DFT results

* HfZrO4 (hafnium zirconate) (space group Pc), silicon-strontium pair (Si_Hf–Sr_Hf), compositionally ordered alloy: hybrid DFT (HSE06) (remark: the host may rearrange around Si_Hf–Sr_Hf(0); shallow levels aren't counted) maximum stable defect charge q 0 e
* Ti6AlSn (space group P-6m2): DFT (r2SCAN) Ti 3d orbital occupancy per atom 2.9, centre of gravity of the occupied Ti 3d states with respect to the Fermi energy -1.35 eV, Al 3p orbital occupancy per atom 2.7, centre of gravity of the occupied Al 3p states with respect to the Fermi energy -2.42 eV, Sn 5s orbital occupancy per atom 1.3, centre of gravity of the occupied Sn 5s states with respect to the Fermi energy -8.50 eV
* ZnO2 (space group Pa-3), electrons: r2SCAN+SOC thermopower at 900 K for a doping level of 1e+18 cm⁻³ -845 μV/K, thermopower at 900 K for a doping level of 1e+19 cm⁻³ -646 μV/K, thermopower at 900 K for a doping level of 1e+20 cm⁻³ -448 μV/K, thermopower at 900 K for a doping level of 1e+21 cm⁻³ -248 μV/K
* rhombohedral Pd4ZnAl3 (space group R-3m): DFT (r2SCAN) ΔE_f -0.82 eV atom⁻¹
* tetragonal W2MoSi (space group P4_2/mmc): LDA+SOC (remark: doubtful: it includes the strain energy of another functional's geometry) ΔE_f -0.18 eV atom⁻¹
* tetragonal NdCu2Ge2 (space group I4/mmm): DFT (r2SCAN) shear modulus of elasticity 61.9 GPa, modulus of elasticity 156 GPa, Poisson's ratio 0.26, ρ_calc 7.94 g cm⁻³, bulk modulus under hydrostatic loading 107 GPa, universal anisotropy index (5G_V/G_R + K_V/K_R − 6) 0.12
* L10 NiPd: DFT (r2SCAN) atomic volume 12.9 A^3/atom
* orthorhombic LiAlGe3 (space group Pnma): HSE06+D3 net magnetic moment μ 0.00 μ_B/atom